Simulation summary

| formula | symmetry | case | method | remark | result |
|---|---|---|---|---|---|
| ordered Mg$_{0.25}$Zn$_{0.75}$O(0 1 0) slab | Pmn2$_1$, No. 31 | - | r2SCAN | - | surface energy σ 1.1 J/m² |
| GeSe/TiNBr van der Waals heterostructure | - | - | r²SCAN+rVV10 with HSE06 band edges | unreliable, as it has next to no gap | band offset CBM(top layer) − CBM(bottom layer) 1.510 eV |
| CdCa$_9$O$_{10}$ | C2/m, No. 12 | Cd vacancy | r²SCAN with HSE06 band edges | further charges may be stable | ZPL of the conduction-band-to-defect transition (initial charge state -1) 3.62 eV; Franck–Condon shift for electron capture at charge -1 0.80 eV; average phonon energy ⟨ħω⟩ for electron trapping at a defect of charge -1 51 meV; lower bound on the Huang–Rhys factor S for electron capture in charge state -1 15.6; classical barrier for electron capture by multiphonon emission at a center of charge -1 2.50 eV; PL peak position for radiative electron capture by the -1 charge state 2.82 eV |
| InCa$_3$P$_3$ | Pnma, No. 62 | Ca vacancy, direct coordinates 0.27 0.25 0.29, Wyckoff symbol 4c | HSE06 | further charges may be stable | (+2/0) level relative to the valence band maximum 0.27 eV; (+2/0) level's depth below the conduction band minimum 1.41 eV; (0/−2) level relative to the valence band maximum 0.38 eV; (0/−2) level's depth below the conduction band minimum 1.30 eV |
| C$_5$H$_{13}$ClN$_2$O | P2$_1$, No. 4 | - | r²SCAN+rVV10 | - | electron effective mass at 9° from the a axis 4.0 m_e; electron m* (∥ b) 8.2 m_e; effective mass of electrons at an angle of 9° to the normal of the ab plane 22 m_e |
| HfScSi | Ima2 | - | PBEsol | - | lowest optical-branch frequency at the BZ center (negative for an imaginary mode) 96.15 1/cm |
| USr$_2$Cs$_3$Te$_6$ | C2/m, No. 12 | - | r²SCAN+rVV10 | - | calculated electronic band gap 1.1 eV |
| RuMnO$_4$ | I4$_1$md, No. 109 | temperature: 600 K | r²SCAN+U | - | lattice component of thermal conductivity (κ$_l$) 12 W/m·K; lattice thermal conductivity without isotope scattering 13 W/m·K; κ$_L$ at 100 nm grain size 8.9 W/m·K; lattice component of thermal diffusivity 3.3 mm²/s; volumetric heat capacity at constant volume 3.77 MJ/(m³ K); anharmonic phonon line width in % of frequency (heat-capacity-weighted average) 1.8 |
| BaLa2MnS5 | I4/mcm | - | r2SCAN | - | bandgap pressure coefficient α$_P$ -43.2 meV/GPa; calculated slope of E$_g$ versus the natural logarithm of volume 2.55 eV; calculated direct-gap volume deformation potential a$_V$ 1.75 eV; relative change in magnetic moment per unit volumetric strain, (dM/M)/(dV/V) 0.09; bulk modulus B 59.1 GPa |
| WTiO$_5$ | C2/m, No. 12 | - | G0W0 from r²SCAN | - | calculated E$_g$ (G0W0) 3.26 eV |
| ReWTa$_2$ | Fm-3m, No. 225 | - | G0W0 from r²SCAN | - | G0W0 electron lifetime at 2 eV 27.6 fs; G0W0 electron inelastic mean free path at 2 eV 17.2 nm; G0W0 electron inelastic mean free path at 5 eV 1.6 nm; G0W0 quasiparticle lifetime of holes 2 eV below the Fermi level 8.0 fs; G0W0 hole inelastic mean free path at 2 eV 3.3 nm |
| ordered Mg$_{0.25}$Hg$_{0.25}$Zn$_{0.5}$S | I-42m, No. 121 | substitutional Al on the Mg site | HSE06 | - | (+1/0) level relative to the valence band maximum 2.65 eV; (+1/0) level's depth below the conduction band minimum 0.03 eV |
| hafnon (hafnium silicate) | - | Si vacancy neighboring a H interstitial | HSE06 | the host may rearrange around v_Si–H_i(+1); shallow levels aren't counted | most positive stable charge state 1 e |
| Zn$_4$RbP$_3$ | R-3m, No. 166 | - | MACE-MPA-0 (machine-learned potential) | without LO-TO splitting | ω$_{max}$(Γ) 314 1/cm |
| Sr2Au2Zn3 | C2/m | - | r2SCAN | - | Bader volume averaged over Sr sites 20.4 Å3; Bader volume averaged over Au sites 29.0 Å3; Bader volume averaged over Zn sites 20.4 Å3 |
| Li2NiCuO4 | P2/m | neutral Li interstitial, 32-atom cell, from the pure elements | HSE06 | doubtful: it includes the strain energy of another functional's geometry | formation energy E$_f$ -1.6 eV |
| RaTe$_2$ | I4/mcm, No. 140 | - | r²SCAN+rVV10 | - | effective mass of electrons in the (001) plane 0.31 m_e; electron effective mass along the c axis 1.4 m_e |
| ordered CuAlTe$_{1.5}$Se$_{0.5}$ | C2, No. 5 | - | r2SCAN | - | refractive index for light polarized at θ = 27° from z and φ = 0° from x 2.865; refractive index n$_b$ (E ∥ b) 2.868; refractive index for light polarized at θ = 63° from z and φ = 180° from x 2.884 |
| Co$_5$Zr | F-43m, No. 216 | - | PBEsol | - | longitudinal wave velocity of the polycrystalline aggregate 5.968 km s⁻¹; speed of sound (shear waves, polycrystal) 3.018 km s⁻¹; Debye temperature derived from elastic moduli 439.0 K |
| PaHgKCl$_6$ | P-31c, No. 163 | - | r²SCAN+rVV10 | - | electric field gradient V$_{zz}$ at K 0.78 ×10²¹ V/m²; quadrupole asymmetry parameter for potassium 0.00; K quadrupolar coupling magnitude 1.14 MHz; highest K NQR frequency 0.572 MHz; electric field gradient V$_{zz}$ at Pa 3.76 ×10²¹ V/m²; quadrupole asymmetry parameter for protactinium 0.00 |
| RuCrVNb | P4mm, No. 99 | - | r2SCAN | - | electric field gradient V$_{zz}$ at Ru -1.20 ×10²¹ V/m²; quadrupole asymmetry parameter for ruthenium 0.00; Ru quadrupolar coupling magnitude 13.3 MHz; highest Ru NQR frequency 4.00 MHz |
| InAgRb$_2$As$_2$ | Ibam, No. 72 | - | r²SCAN+rVV10 | - | electric field gradient V$_{zz}$ at Rb -1.20 ×10²¹ V/m²; quadrupole asymmetry parameter for rubidium 0.62; Rb quadrupolar coupling magnitude 3.88 MHz; highest Rb NQR frequency 2.06 MHz; electric field gradient V$_{zz}$ at Ag 2.74 ×10²¹ V/m²; quadrupole asymmetry parameter for silver 0.53 |
| CoK$_2$Br$_2$F$_2$ | C2/m, No. 12 | - | r²SCAN+U | - | calculated smallest direct gap 3.55 eV |
| ScCuBa$_2$O$_4$ | P4/mmm, No. 123 | - | r2SCAN | - | lattice vibrational free energy at 50 K 48 meV per atom; lattice vibrational free energy at 100 K 45 meV per atom; lattice vibrational free energy at 200 K 30 meV per atom; lattice vibrational free energy at 298 K 6 meV per atom; lattice vibrational free energy at 600 K -107 meV per atom; lattice vibrational free energy at 1000 K -314 meV per atom |
| Cu2ScO4 | C2/c | (110) surface, ending in half a plane of Cu over ScO, from the bulk band edges | r2SCAN | - | valence band maximum below the vacuum level 6.2 eV |
| Al$_2$Ru | I4/mmm, No. 139 | - | SG4 | - | mean atomic volume 14 Å^3/atom |
| LaAu2Si2 | I4/mmm | - | r2SCAN | - | λ 0.35; Σλ_ν/λ for the three lowest phonon branches (ν = 1–3) 30 %; superconducting transition temperature 0.00 K; T$_c$ (anisotropic) 0.00 K; Sommerfeld constant γ including the electron-phonon factor (1 + λ) 4.2 mJ/(K² mol of formula units); electronic density of states N(E$_F$) for both spin directions 0.26 per eV per atom |
| In$_2$Pt$_2$RhY$_3$Ge | Amm2, No. 38 | - | r2SCAN | - | 4d orbital population per Y atom (occupied states) 2.0; band center ε_4d − E$_F$ of occupied Y states -2.71 eV; 4d orbital population per Rh atom (occupied states) 8.4; band center ε_4d − E$_F$ of occupied Rh states -2.50 eV; 5d orbital population per Pt atom (occupied states) 9.0; band center ε_5d − E$_F$ of occupied Pt states -3.47 eV |
| AlGa$_2$Zn | P4/mmm, No. 123 | - | r2SCAN | - | formation energy per atom 0.1 eV per atom |
| InLiRbF$_5$ | C2/c, No. 15 | - | r2SCAN | - | electric field gradient V$_{zz}$ at Rb 6.45 ×10²¹ V/m²; quadrupole asymmetry parameter for rubidium 0.22; Rb quadrupolar coupling magnitude 20.8 MHz; highest Rb NQR frequency 10.5 MHz; electric field gradient V$_{zz}$ at Li -0.021 ×10²¹ V/m²; quadrupole asymmetry parameter for lithium 0.93 |
| CuPt$_2$Ta | Pmmn, No. 59 | - | r2SCAN | - | Fermi-level density of states g(E$_F$) in the presence of SOC 0.36 per eV per atom; SOC-corrected cohesive energy 6.06 eV per atom |
| PdNi$_3$Nb$_4$Ta$_4$ | I4mm, No. 107 | - | PBEsol | doubtful: the k-mesh, or the interpolation on it, may be too coarse | max. Γ phonon freq. (computed cell) 251.8 1/cm |